Te2Se (P63mc), at 300 K by r²SCAN+rVV10 => lattice thermal conductivity along the a axis 2.5 W/(m K), LTC along the b-axis 2.5 W/(m K), c-axis lattice thermal conductivity 0.71 W/(m K)